{"formula": "Zr4RuZn3 intermetallic", "sg": "No. 123", "xc": "r2SCAN", "CIELAB lightness L*": 80, "CIELAB a* (+ red, − green)": -2, "colour coordinate b*": 5, "CIE 1976 a,b chroma": 6}
{"formula": "SrCu2Si (strontium copper silicide)", "sg": "No. 166", "xc": "r2SCAN", "CIELAB lightness L*": 81, "CIELAB a* (+ red, − green)": -5, "colour coordinate b*": 27, "CIE 1976 a,b chroma": 28}
{"formula": "YScIn intermetallic", "sg": "No. 107", "xc": "r2SCAN", "CIELAB lightness L*": 75, "CIELAB a* (+ red, − green)": 3, "colour coordinate b*": -1, "CIE 1976 a,b chroma": 4}
{"formula": "CaAu7Zn5 intermetallic", "sg": "No. 44", "xc": "r2SCAN", "CIELAB lightness L*": 90, "CIELAB a* (+ red, − green)": 0.00, "colour coordinate b*": 3, "CIE 1976 a,b chroma": 3}
{"formula": "SrPd3 intermetallic", "sg": "No. 166", "xc": "r2SCAN", "CIELAB lightness L*": 80, "CIELAB a* (+ red, − green)": -1, "colour coordinate b*": 5, "CIE 1976 a,b chroma": 6}
{"formula": "Ti3Ni4Al intermetallic", "sg": "No. 123", "xc": "r2SCAN", "CIELAB lightness L*": 73, "CIELAB a* (+ red, − green)": -3, "colour coordinate b*": -4, "CIE 1976 a,b chroma": 5}
{"formula": "Ca2Rh4GaSn3 intermetallic", "sg": "No. 115", "xc": "r2SCAN", "CIELAB lightness L*": 80, "CIELAB a* (+ red, − green)": 1, "colour coordinate b*": 5, "CIE 1976 a,b chroma": 5}
{"formula": "SrVCoAs2 (strontium vanadium cobalt arsenide)", "sg": "No. 119", "xc": "r2SCAN", "CIELAB lightness L*": 67, "CIELAB a* (+ red, − green)": 0.00, "colour coordinate b*": -2, "CIE 1976 a,b chroma": 2}
{"formula": "Au4InSn12", "sg": "Im-3", "xc": "r2SCAN", "CIELAB lightness L*": 87, "CIELAB a* (+ red, − green)": 0.00, "colour coordinate b*": -2, "CIE 1976 a,b chroma": 2}
{"formula": "Mg3ZnGa", "sg": "C2/m", "xc": "r2SCAN", "CIELAB lightness L*": 91, "CIELAB a* (+ red, − green)": -2, "colour coordinate b*": -1, "CIE 1976 a,b chroma": 2}
{"formula": "Hf2FeNi", "sg": "P4/mmm", "xc": "r2SCAN", "CIELAB lightness L*": 74, "CIELAB a* (+ red, − green)": -3, "colour coordinate b*": 4, "CIE 1976 a,b chroma": 5}
{"formula": "CaNi2In3 intermetallic", "sg": "No. 63", "xc": "r2SCAN", "CIELAB lightness L*": 76, "CIELAB a* (+ red, − green)": 3, "colour coordinate b*": -1, "CIE 1976 a,b chroma": 3}
{"formula": "Y2Cu3Si (yttrium copper silicide)", "sg": "No. 69", "xc": "r2SCAN", "CIELAB lightness L*": 84, "CIELAB a* (+ red, − green)": -4, "colour coordinate b*": 24, "CIE 1976 a,b chroma": 24}
{"formula": "Ta5Nb4Al intermetallic", "sg": "No. 12", "xc": "r2SCAN", "CIELAB lightness L*": 81, "CIELAB a* (+ red, − green)": 2, "colour coordinate b*": 9, "CIE 1976 a,b chroma": 9}
{"formula": "Dy5Si3C", "sg": "P63/mcm", "xc": "r2SCAN", "CIELAB lightness L*": 73, "CIELAB a* (+ red, − green)": -6, "colour coordinate b*": 3, "CIE 1976 a,b chroma": 7}
{"formula": "Cu2PdGe", "sg": "I-4m2", "xc": "r2SCAN", "CIELAB lightness L*": 79, "CIELAB a* (+ red, − green)": 3, "colour coordinate b*": 3, "CIE 1976 a,b chroma": 4}
{"formula": "ScCoRu2C (scandium cobalt ruthenium carbide)", "sg": "No. 123", "xc": "r2SCAN", "CIELAB lightness L*": 77, "CIELAB a* (+ red, − green)": -2, "colour coordinate b*": 2, "CIE 1976 a,b chroma": 2}
{"formula": "Ti3Mn2Ir intermetallic", "sg": "No. 123", "xc": "r2SCAN", "CIELAB lightness L*": 79, "CIELAB a* (+ red, − green)": 2, "colour coordinate b*": 1, "CIE 1976 a,b chroma": 2}
{"formula": "Y4GaI5 (yttrium gallium iodide)", "sg": "No. 12", "xc": "r²SCAN+rVV10", "CIELAB lightness L*": 55, "CIELAB a* (+ red, − green)": 7, "colour coordinate b*": 3, "CIE 1976 a,b chroma": 8}
{"formula": "ScMg2Au8 intermetallic", "sg": "No. 12", "xc": "r2SCAN", "CIELAB lightness L*": 84, "CIELAB a* (+ red, − green)": 1, "colour coordinate b*": 8, "CIE 1976 a,b chroma": 8}
{"formula": "CaLa3Ru intermetallic", "sg": "No. 47", "xc": "r2SCAN", "CIELAB lightness L*": 77, "CIELAB a* (+ red, − green)": 0.00, "colour coordinate b*": 3, "CIE 1976 a,b chroma": 3}
{"formula": "Ba3Rh8B6 (barium rhodium boride)", "sg": "No. 69", "xc": "r2SCAN", "CIELAB lightness L*": 73, "CIELAB a* (+ red, − green)": 2, "colour coordinate b*": 4, "CIE 1976 a,b chroma": 5}
{"formula": "Th6Mn23-type Yb6Fe23", "xc": "r2SCAN", "CIELAB lightness L*": 77, "CIELAB a* (+ red, − green)": 2, "colour coordinate b*": -1, "CIE 1976 a,b chroma": 2}
{"formula": "Er2RhSi3 (erbium rhodium silicide)", "sg": "No. 194", "xc": "r2SCAN", "CIELAB lightness L*": 76, "CIELAB a* (+ red, − green)": 1, "colour coordinate b*": 4, "CIE 1976 a,b chroma": 4}